Computed values

Compound & Space group & Method & Result & measured \\
\hline
C$_9$H$_{14}$BrCl$_3$ & #2 & r2SCAN+rVV10 shifted to the HSE06 gap & refractive index extrapolated to infinite wavelength 1.71; electronic dielectric constant 2.91; refractive index n (λ = 589 nm) 1.73; static electronic birefringence 0.099; birefringence at 589 nm 0.105; V$_d$ 52 & - \\
U$_2$(C$_2$O$_4$)F$_6$·2H$_2$O & #15 & r2SCAN+U shifted to the HSE06 gap & refractive index extrapolated to infinite wavelength 1.65; electronic dielectric constant 2.72; refractive index n (λ = 589 nm) 1.67; static electronic birefringence 0.162; birefringence at 589 nm 0.174; V$_d$ 43 & - \\
Zn$_4$P$_6$ON$_{12}$ & #217 & r2SCAN shifted to the HSE06 gap & refractive index extrapolated to infinite wavelength 1.97; electronic dielectric constant 3.89; refractive index n (λ = 589 nm) 2.00; V$_d$ 45; lowest photon energy with direct absorption coefficient α$_{dir}$ ≥ 1 μm⁻¹ 4.97 eV; calculated onset energy in excess of the band gap E$_g$ 0.33 eV & - \\
AgAlI4 & I-4 & r2SCAN shifted to the HSE06 gap+SOC & refractive index extrapolated to infinite wavelength 2.04; electronic dielectric constant 4.17; refractive index n (λ = 589 nm) 2.12; static electronic birefringence 0.010; birefringence at 589 nm 0.008; V$_d$ 20 & - \\
ScRb$_3$As$_2$ & #72 & r2SCAN+rVV10 shifted to the HSE06 gap & refractive index extrapolated to infinite wavelength 2.38; electronic dielectric constant 5.67; refractive index n (λ = 589 nm) 3.00; static electronic birefringence 0.146; birefringence at 589 nm 0.421; lowest photon energy with direct absorption coefficient α$_{dir}$ ≥ 1 μm⁻¹ 2.03 eV & - \\
MnNa$_2$I$_2$Cl$_2$ & #12 & r2SCAN+U+rVV10 shifted to the HSE06 gap & refractive index extrapolated to infinite wavelength 1.85; electronic dielectric constant 3.41; refractive index n (λ = 589 nm) 1.89; static electronic birefringence 0.080; birefringence at 589 nm 0.095; V$_d$ 27 & - \\
T′-Pr$_2$CuO$_4$ & - & r2SCAN shifted to the HSE06 gap & refractive index extrapolated to infinite wavelength 2.26; electronic dielectric constant 5.12; refractive index n (λ = 589 nm) 2.45; static electronic birefringence 0.431; birefringence at 589 nm 0.652; lowest photon energy with direct absorption coefficient α$_{dir}$ ≥ 1 μm⁻¹ 3.04 eV & - \\
Al$_2$CO & #122 & r2SCAN shifted to the HSE06 gap & refractive index extrapolated to infinite wavelength 2.21; electronic dielectric constant 4.89; refractive index n (λ = 589 nm) 2.30; static electronic birefringence 0.033; birefringence at 589 nm 0.044; V$_d$ 19 & Al2CO (hexagonal, P63mc): refractive index = 2.16 (at 589 nm, along c) \\
PuSe$_2$I$_2$ & #2 & r2SCAN+rVV10 shifted to the HSE06 gap & refractive index extrapolated to infinite wavelength 2.82; electronic dielectric constant 7.95; refractive index n (λ = 589 nm) 2.32; static electronic birefringence 0.344; birefringence at 589 nm 0.393; lowest photon energy with direct absorption coefficient α$_{dir}$ ≥ 1 μm⁻¹ 0.96 eV & - \\
Cr$_2$K$_2$HAsO$_{10}$ & #145 & r2SCAN shifted to the HSE06 gap & refractive index extrapolated to infinite wavelength 1.80; electronic dielectric constant 3.23; refractive index n (λ = 589 nm) 1.84; static electronic birefringence 0.049; birefringence at 589 nm 0.053; V$_d$ 23 & - \\
C$_{11}$H$_{18}$N$_4$S$_3$ & #4 & r2SCAN+rVV10 shifted to the HSE06 gap & refractive index extrapolated to infinite wavelength 1.83; electronic dielectric constant 3.36; refractive index n (λ = 589 nm) 1.89; static electronic birefringence 0.271; birefringence at 589 nm 0.310; V$_d$ 19 & - \\
MoTa$_2$O$_6$ & #136 & r2SCAN+U shifted to the HSE06 gap & refractive index extrapolated to infinite wavelength 2.63; electronic dielectric constant 6.94; refractive index n (λ = 589 nm) 2.90; static electronic birefringence 0.783; birefringence at 589 nm 1.109; lowest photon energy with direct absorption coefficient α$_{dir}$ ≥ 1 μm⁻¹ 1.63 eV & - \\
ZnMg$_2$N$_2$ & #139 & r2SCAN shifted to the HSE06 gap & refractive index extrapolated to infinite wavelength 2.42; electronic dielectric constant 5.86; refractive index n (λ = 589 nm) 2.68; static electronic birefringence 0.391; birefringence at 589 nm 0.378; lowest photon energy with direct absorption coefficient α$_{dir}$ ≥ 1 μm⁻¹ 1.80 eV & - \\
C$_{10}$H$_{16}$N$_{10}$S$_2$Zn & #15 & r2SCAN+rVV10 shifted to the HSE06 gap & refractive index extrapolated to infinite wavelength 1.68; electronic dielectric constant 2.83; refractive index n (λ = 589 nm) 1.71; static electronic birefringence 0.280; birefringence at 589 nm 0.310; V$_d$ 33 & - \\
CuLa$_3$GeS$_7$ & #173 & r2SCAN shifted to the HSE06 gap & refractive index extrapolated to infinite wavelength 2.53; electronic dielectric constant 6.38; refractive index n (λ = 589 nm) 2.68; static electronic birefringence 0.073; birefringence at 589 nm 0.094; V$_d$ 12 & - \\
CsK$_2$Mn$_3$P$_4$O$_{14}$Cl & #13 & r2SCAN+U shifted to the HSE06 gap & refractive index extrapolated to infinite wavelength 1.62; electronic dielectric constant 2.62; refractive index n (λ = 589 nm) 1.63; static electronic birefringence 0.027; birefringence at 589 nm 0.030; V$_d$ 63 & - \\